Calculated properties

Calculations on KMn2O4 (space group No. 2) with r²SCAN+U yield a calculated band gap of 0.86 eV. With TPSS, we obtain for RbNa2 (space group No. 164) (remark: doubtful: it includes the strain energy of another functional's geometry) an enthalpy of mixing ΔH_mix with respect to pure Im-3m rubidium and Im-3m sodium of 52.02 meV atom⁻¹. With PBEsol on HSE06 bands + SOC, we obtain for wurtzite BP (space group P63mc) (+2.4% biaxial strain in the (11-20) plane) (remark: doubtful) a 300 K electron mobility averaged over x, y and z of 2371 cm² V⁻¹ s⁻¹, an average electron mobility μ_e parallel to the strain plane at room temperature of 2583 cm² V⁻¹ s⁻¹, an electron mobility μ_e normal to the strain plane at room temperature of 1945 cm² V⁻¹ s⁻¹, an orientation-averaged mobility of holes at room temperature of 3335 cm² V⁻¹ s⁻¹ and a mean in-plane hole mobility at room temperature (plane of strain) of 2068 cm² V⁻¹ s⁻¹. Experiment gives unstrained BP (F-43m) an electron mobility of 40 cm²/(V s) (300 K) and a hole mobility of 70 cm²/(V s) (300 K). Calculations on BiInSe3 (space group No. 62) with the RPA on formation and cohesion (on PBEsol's orbitals) yield an E_f (RPA) of -0.50 eV atom⁻¹ and an E_coh (RPA) of 2.86 eV atom⁻¹. With PBEsol, we obtain for Hf2ReMn (space group Fm-3m) a formation energy per atom of -0.18 eV atom⁻¹. Calculations on ZnSe with PBEsol yield a calculated band gap of 1.24 eV. In experiments on ZnSe (F-43m), the band gap is 2.7 eV (bulk). With r2SCAN, we obtain for Rb2UZrO6 (space group P4mm) a density of 6.51 g/cm3, an energy above the convex hull of competing phases of 46 meV atom⁻¹ and an E_coh of 6.04 eV atom⁻¹. Calculations on LaRuSi3 (space group No. 107) with LDA yield a formation energy per atom of -0.76 eV atom⁻¹. Calculations on SrSnPb2 (space group No. 123) (at 0.5 GPa) with PBE yield a calculated band gap of 0.00 eV. With Buckingham (force field), we obtain for anatase TiO2 (space group No. 141) (at 4.5 GPa) a lowest Γ-point phonon frequency excluding acoustic modes (imaginary reported as negative) of 228.0 cm^-1. Calculations on ScMnFeGe (space group F-43m) with r2SCAN yield a highest magnetic moment on any atom of 3.51 μB, a saturation magnetization of 0.85 T, an absolute spin polarisation at the Fermi level of 33 % and an energy change from FM to the most stable non-FM ordering of -37 meV per magnetic atom. With PBEsol, we obtain for KBa (space group No. 221) a calculated band gap of 0.00 eV. Calculations on Rb2Zn3O4 (space group No. 15) with HSE06 yield a mean atomic volume of 15.7 A^3/atom. With r²SCAN+rVV10, we obtain for Zr2Si2AsTe (space group No. 99) a net magnetic moment μ of 0.00 Bohr magnetons per atom. Calculations on AgScSe2 (space group No. 164) with r²SCAN+rVV10 yield a formation energy per atom of -1.28 eV atom⁻¹. Calculations on VO2(R) with PBEsol yield a frontier d-electron bandwidth W of 5.92 eV, a largest hopping integral in the frontier d bands of 0.521 eV, a dimensionality of the strong-hopping network of 3 and a spread of the on-site energies of the frontier d orbitals of 3.26 eV.